Simulation summary

Zr6Co16Ge7 (space group Fm-3m) was studied in r2SCAN, where its single-crystal elastic constant C11 equals 320 GPa, its single-crystal elastic constant C12 equals 103 GPa and its single-crystal elastic constant C44 equals 97.5 GPa.

Within r2SCAN, Li3AlSiO5 (space group Pna2_1) is found to have a single-crystal elastic constant C44 of 67.0 GPa, a single-crystal elastic constant C55 of 57.5 GPa and a single-crystal elastic constant C66 of 55.5 GPa.

Within r2SCAN, Ca2CoPt3Si4 (space group P-4m2) is found to have a single-crystal elastic constant C11 of 196 GPa, a single-crystal elastic constant C12 of 74.3 GPa, a single-crystal elastic constant C13 of 112 GPa, a single-crystal elastic constant C33 of 203 GPa, a single-crystal elastic constant C44 of 62.4 GPa and a single-crystal elastic constant C66 of 42.2 GPa.

wittichenite-type Cu3SbS3 was studied in r2SCAN, where its single-crystal elastic constant C44 equals 24.9 GPa, its single-crystal elastic constant C55 equals 26.6 GPa and its single-crystal elastic constant C66 equals 14.1 GPa.

Within r2SCAN, PrTm3S6 (space group P21/m) is found to have a single-crystal elastic constant C11 of 133 GPa, a single-crystal elastic constant C12 of 40.0 GPa, a single-crystal elastic constant C13 of 58.1 GPa, a single-crystal elastic constant C22 of 142 GPa, a single-crystal elastic constant C23 of 54.9 GPa and a single-crystal elastic constant C33 of 145 GPa.

Within r²SCAN+rVV10, In3PS3 (space group Pmn21) is found to have a single-crystal elastic constant C44 of 18.2 GPa, a single-crystal elastic constant C55 of 25.3 GPa and a single-crystal elastic constant C66 of 4.3 GPa.

La6ScIn5 (space group P2/m) was studied in r2SCAN, where its single-crystal elastic constant C11 equals 90.2 GPa, its single-crystal elastic constant C12 equals 36.6 GPa, its single-crystal elastic constant C13 equals 23.9 GPa, its single-crystal elastic constant C22 equals 53.5 GPa, its single-crystal elastic constant C23 equals 33.3 GPa and its single-crystal elastic constant C33 equals 78.6 GPa.

Within r2SCAN, V3Co5 (space group Cmmm) is found to have a single-crystal elastic constant C44 of 75.8 GPa, a single-crystal elastic constant C55 of 116 GPa and a single-crystal elastic constant C66 of 137 GPa.

Ag5Se2F2 (space group C2/m) was studied in r2SCAN, where its single-crystal elastic constant C46 equals 2.0 GPa.

lithium hexathiohypodiphosphate (space group P-3m1) was studied in r2SCAN, where its single-crystal elastic constant C11 equals 94.6 GPa, its single-crystal elastic constant C12 equals 25.1 GPa, its single-crystal elastic constant C13 equals 12.5 GPa, its single-crystal elastic constant C33 equals 61.5 GPa, its single-crystal elastic constant C44 equals 19.7 GPa and its single-crystal elastic constant C14 equals 0.5 GPa.

Within r2SCAN, SrCu2AlSi (space group Imm2) is found to have a single-crystal elastic constant C44 of 48.6 GPa, a single-crystal elastic constant C55 of 58.0 GPa and a single-crystal elastic constant C66 of 32.8 GPa.

CeY3S6 (space group P2_1/m) was studied in r2SCAN, where its single-crystal elastic constant C46 equals 2.1 GPa.

Ti7TaN8 (space group Fm-3m) was studied in r2SCAN, where its single-crystal elastic constant C11 equals 636 GPa, its single-crystal elastic constant C12 equals 136 GPa and its single-crystal elastic constant C44 equals 170 GPa.

BaCrAsO6 (space group P312) was studied in r²SCAN+U, where its single-crystal elastic constant C11 equals 244 GPa, its single-crystal elastic constant C12 equals 120 GPa, its single-crystal elastic constant C13 equals 54.3 GPa, its single-crystal elastic constant C33 equals 126 GPa, its single-crystal elastic constant C44 equals 35.9 GPa and its single-crystal elastic constant C15 equals -22.1 GPa.

ZrTiZnAl (space group P4mm) was studied in r2SCAN, where its single-crystal elastic constant C11 equals 162 GPa, its single-crystal elastic constant C12 equals 79.9 GPa, its single-crystal elastic constant C13 equals 89.7 GPa, its single-crystal elastic constant C33 equals 149 GPa, its single-crystal elastic constant C44 equals 102 GPa and its single-crystal elastic constant C66 equals 48.5 GPa.

Ag3GeP7 (space group P2_1/m) was studied in r2SCAN, where its single-crystal elastic constant C11 equals 144 GPa, its single-crystal elastic constant C12 equals 52.5 GPa, its single-crystal elastic constant C13 equals 39.7 GPa, its single-crystal elastic constant C22 equals 142 GPa, its single-crystal elastic constant C23 equals 32.3 GPa and its single-crystal elastic constant C33 equals 147 GPa.